Calculated properties

At the DFT (r2SCAN) level, K2PtH4 (space group P42/mnm) shows a volume of the conventional unit cell (14 atoms) of 252.7 Å³. According to DFT (r2SCAN), Sr2BaBN3 (space group P4/mmm, No. 123) has a volume of the conventional unit cell of 133.8 Å³ and a number of formula units Z of 1. At the DFT (PBEsol) level, AgLi3Se2 (space group Cmme, No. 67) shows a volume of the conventional unit cell of 599.6 Å³ and a number of atoms in the cell of 24. At the DFT (r2SCAN) level, AlB2P2Sb (space group P3m1, No. 156) shows a volume of the conventional unit cell (6 atoms) of 100.8 Å³. According to hybrid DFT (HSE06), LuAc2ScO6 (space group C2/m, No. 12) has a volume of the conventional unit cell (Z = 2) of 290.6 Å³. According to DFT (r2SCAN), Mg3BeO4 (space group Pca21) has a volume of the conventional unit cell (Z = 4) of 285.1 Å³. According to DFT (PBEsol), ordered Mg0.2Cd0.4Zn0.4O (space group Cc, No. 9) has a volume of the conventional unit cell of 536.4 Å³ and a number of atoms in the cell of 40. According to DFT (r2SCAN), Hf2Ni2Bi3 (space group R3m) has a volume of the conventional unit cell (hexagonal axes) of 509.7 Å³, a number of atoms in the cell of 21 and a volume per atom of 24.27 Å³. According to DFT (r2SCAN), anatase hafnium oxide has a volume of the conventional unit cell of 165.8 Å³ and a number of atoms in the cell of 12. At the PET-MAD-S 1.6+D3(BJ) (machine-learned potential) level, rubidium hexafluoroplatinate(IV) (space group P-3m1, No. 164) shows a volume of the conventional unit cell of 142.7 Å³ and a number of atoms in the cell of 9. At the PET-OMat-S (machine-learned potential) level, LaCoAgSi2 (space group I-4m2, No. 119) shows a volume of the conventional unit cell (Z = 2) of 180.3 Å³ and a volume per atom of 18.03 Å³. According to r²SCAN+rVV10, NbAuAl (space group P63/mmc, No. 194) has a volume of the conventional unit cell (Z = 2) of 99.36 Å³. At the r²SCANh level, LiYbW2O8 (space group P2/c, No. 13) shows a volume of the conventional unit cell (24 atoms) of 284.9 Å³. At the hybrid DFT (HSE06) level, LuSiNS2 (space group P21) shows a volume of the conventional unit cell of 352.8 Å³, a number of formula units Z of 4 and a volume per atom of 17.64 Å³. According to SevenNet-l3i5 (machine-learned potential), galaxite (manganese aluminate) (remark: not the ground state) has a volume of the conventional unit cell of 572.5 Å³, a number of atoms in the cell of 56 and a volume per atom of 10.22 Å³. According to r²SCAN+rVV10, CuCN2 (space group Cmcm) has a volume of the conventional unit cell (16 atoms) of 169.1 Å³.